Simulation summary

SnSrO3 (R-3c, rhombohedral) / LDA / unit-cell volume (hexagonal axes) 393.4 Å³ / number of formula units Z 6
Ir4MnNb5 (P4/mmm, tetragonal) / GGA-PBEsol / volume of the conventional unit cell (Z = 1) 152.6 Å³
hexagonal TiB2 / LDA / unit cell volume 24.65 Å³ / number of formula units Z 1
C2ClNO (P-1, triclinic) / r²SCAN+D3(BJ)-ATM / unit cell volume 174.6 Å³ / number of formula units Z 2
AlGaAs2 (Cm, monoclinic) / GGA-PBEsol / cell volume 547.7 Å³ / number of formula units Z 6
KAgO2 (Cmcm) / r²SCAN / unit cell volume (16 atoms) 299.0 Å³
BiSrCs (F-43m, cubic) / r²SCAN+rVV10 / volume of the conventional unit cell 608.6 Å³ / number of atoms in the cell 12 / volume per atom 50.72 Å³
MoTa4 (C2/m, monoclinic) / GGA-PBEsol / volume of the conventional unit cell (Z = 2) 171.3 Å³
ordered ZrIn0.5Al0.5 (I-4m2, tetragonal) / r²SCAN / unit cell volume (8 atoms) 168.8 Å³
spinel Hf3N4 / PET-OMat-S+D3(BJ) (machine-learned potential) / cell volume V (Z = 8) 731.3 Å³
NbCaO4 (P-1, triclinic) / r²SCAN / unit cell volume 169.3 Å³ / number of formula units Z 2 / volume per atom 14.11 Å³
ZrHf3C2N2 (Cmmm, orthorhombic) / GGA-PBEsol / volume of the unit cell 190.7 Å³ / number of formula units Z 2 / volume per atom 11.92 Å³
Cu2La2O5 (Cc, monoclinic) / r²SCAN+U / volume of the unit cell 477.7 Å³ / number of atoms in the cell 36 / volume per atom 13.27 Å³
Cr3Pb3STe5 (Cm) / GGA-PBEsol / unit cell volume (24 atoms) 628.9 Å³ / volume per atom 26.20 Å³
ordered SnS0.2Te0.8 (R-3m, rhombohedral) / PET-MAD-S 1.6 (machine-learned potential) / unit cell volume (hexagonal axes) 925.1 Å³ / number of atoms in the cell 30
Y31RhAg32 (Im-3m) / LDA / conventional cell volume (128 atoms) 2799 Å³ / volume per atom 21.87 Å³
AuCuGa2O4 (P-6m2) / MACE-MPA-0 (machine-learned potential) / cell volume 96.62 Å³ / number of atoms in the cell 8
Mn3WTi2 (P4/mmm, tetragonal) / BEEF-vdW / volume of the unit cell (6 atoms) 79.91 Å³
melilite-type ZnSr2Ge2O7 / r²SCAN+rVV10 / volume of the conventional unit cell (24 atoms) 350.9 Å³
SrTe2 (I4/mcm, tetragonal) / HSE / cell volume V (12 atoms) 418.9 Å³ / volume per atom 34.91 Å³
Rh3Hf2Sm (P4/mmm, tetragonal) / GGA-PBEsol / conventional cell volume 108.9 Å³ / number of atoms in the cell 6 / volume per atom 18.15 Å³
ScInN2 (R-3m) / TPSS / conventional cell volume (hexagonal axes) 146.2 Å³ / number of atoms in the cell 12
Ti2Si2O7 (C2/m, monoclinic) / GGA-PBEsol / cell volume (22 atoms) 242.6 Å³ / volume per atom 11.03 Å³
C3H5AuClN (P21/m) / MACE-MPA-0+D3(BJ) (machine-learned potential) / unit-cell volume (22 atoms) 288.7 Å³
HfNi3 (R-3m) / r²SCAN / unit-cell volume (hexagonal axes, 36 atoms) 452.8 Å³
CuAgSb (P4/nmm, tetragonal) / PET-MAD-S 1.6 (machine-learned potential) / volume of the unit cell (6 atoms) 112.6 Å³ / volume per atom 18.76 Å³
TaAlB (Cmcm) / r²SCAN / unit cell volume (Z = 4) 149.3 Å³
La5Si3 (I4/mcm) / LDA / unit cell volume (32 atoms) 828.5 Å³ / volume per atom 25.89 Å³
ordered AgScS1.5Se0.5 (C2, monoclinic) / r²SCAN / volume of the conventional unit cell 399.8 Å³ / number of atoms in the cell 16 / volume per atom 24.99 Å³
CuH4WNS4 (I-4, tetragonal) / rVV10 / conventional cell volume 351.0 Å³ / number of formula units Z 2
Sn2CsCl5 (I4/mcm, tetragonal) / PET-OMat-S (machine-learned potential) / unit cell volume 1057 Å³ / number of formula units Z 4
InCoMn2C (P4/mmm, tetragonal) / r²SCAN / volume of the conventional unit cell 63.75 Å³ / number of formula units Z 1 / volume per atom 12.75 Å³